Simulation summary

| Formula | Space group | measured | Theory | Result |
|---|---|---|---|---|
| triclinic MgTiO3 | P-1 | MgTiO3 (R-3): density = 4 g/cm³ | r²SCAN | energy above hull (E_hull) 134 meV/atom; atomization energy per atom 6.09 eV/atom; crystal density 2.81 g/cm³ |
| monoclinic KTaSiO5 | C2/c | - | r²SCAN | energy above hull (E_hull) 57 meV/atom; atomization energy per atom 6.39 eV/atom; crystal density 5.23 g/cm³; heat of formation with spin-orbit effects included -2.932 eV/atom |
| monoclinic CuMnV4O12 | C2 | - | r²SCAN+U | energy above hull (E_hull) 14 meV/atom; crystal density 3.53 g/cm³ |
| triclinic C18H28Br2O2 | P-1 | - | r²SCAN+rVV10 | energy above hull (E_hull) 129 meV/atom; atomization energy per atom 4.44 eV/atom; crystal density 1.61 g/cm³ |
| alpha-Zr2O(PO4)2 | - | - | r²SCAN | energy above hull (E_hull) 0.0 meV/atom; atomization energy per atom 6.45 eV/atom; crystal density 3.72 g/cm³ |
| triclinic Ba2Zn7F18 | P-1 | - | r²SCAN | energy above hull (E_hull) 0.0 meV/atom; atomization energy per atom 4.09 eV/atom; crystal density 5.23 g/cm³ |
| Na3Mg2SbS6 | C2/m | - | r²SCAN | energy above hull (E_hull) 0.0 meV/atom; atomization energy per atom 3.44 eV/atom; crystal density 2.97 g/cm³; heat of formation with spin-orbit effects included -1.196 eV/atom |
| monoclinic AcCO | C2/m | - | r²SCAN | energy above hull (E_hull) 0.0 meV/atom; atomization energy per atom 6.75 eV/atom; crystal density 7.33 g/cm³; heat of formation with spin-orbit effects included -2.087 eV/atom |
| orthorhombic NaCuHfTeSe2 | Cmcm | - | r²SCAN | energy above hull (E_hull) 30 meV/atom; atomization energy per atom 4.19 eV/atom; crystal density 6.36 g/cm³; heat of formation with spin-orbit effects included -1.076 eV/atom |
| cubic Sr2PdTiO6 | Fm-3m | - | r²SCAN | energy above hull (E_hull) 9 meV/atom; atomization energy per atom 5.47 eV/atom; crystal density 5.89 g/cm³ |
| tetragonal FeGa3 | P4_2/mnm | - | r²SCAN | energy above hull (E_hull) 0.0 meV/atom; atomization energy per atom 3.40 eV/atom; crystal density 7.08 g/cm³ |
| tetragonal C5H4CuO4 | P4_12_12 | - | r²SCAN+rVV10 | energy above hull (E_hull) 207 meV/atom; atomization energy per atom 5.08 eV/atom; crystal density 2.46 g/cm³ |
| monoclinic Rb2CaUSe4 | P2/m | - | r²SCAN+rVV10 | energy above hull (E_hull) 0.0 meV/atom; atomization energy per atom 4.36 eV/atom; crystal density 5.10 g/cm³; heat of formation with spin-orbit effects included -1.776 eV/atom |
| Bi3(TeO6)(BO3) | P63 | - | r²SCAN | energy above hull (E_hull) 0.0 meV/atom; atomization energy per atom 4.47 eV/atom; crystal density 7.67 g/cm³; heat of formation with spin-orbit effects included -1.439 eV/atom |
| orthorhombic AgNb3O8 | Ibam | - | r²SCAN | energy above hull (E_hull) 9 meV/atom; atomization energy per atom 6.29 eV/atom; crystal density 6.33 g/cm³ |
| monoclinic KSn3Br7 | C2/m | - | r²SCAN+rVV10 | energy above hull (E_hull) 68 meV/atom; atomization energy per atom 2.96 eV/atom; crystal density 4.50 g/cm³; heat of formation with spin-orbit effects included -0.980 eV/atom |